Simulation summary

* A15 V3Al: PBE cell volume V (Z = 2) 111.9 Å³
* In5Ga3P4As4 [Cm]: HSE06 cell volume V 799.6 Å³, number of atoms in the cell 32, volume per atom 24.99 Å³
* Pt2B [P4/mmm]: PBEsol cell volume V (3 atoms) 38.35 Å³, volume per atom 12.78 Å³
* Hf2TeSe [Pc]: PET-OMat-S (machine-learned potential) cell volume V 173.4 Å³, number of formula units Z 2, volume per atom 21.67 Å³
* Hf2TaN3 [C2/m]: r²SCAN+rVV10 cell volume V 134.1 Å³, number of atoms in the cell 12
* Cs2PdI2Cl4 [I4/mmm]: PBEsol cell volume V 567.1 Å³, number of atoms in the cell 18
* Al3WO6 [R32]: r2SCAN cell volume V (hexagonal axes, Z = 6) 552.6 Å³
* TiF2Br2 [Cmmm]: PBE+D3(BJ) cell volume V 246.2 Å³, number of formula units Z 2